First-principles data

Within r2SCAN, Ba3La2UAs6 (C2/m) is found to have a r2SCAN band gap before spin-orbit correction of 0.65 eV.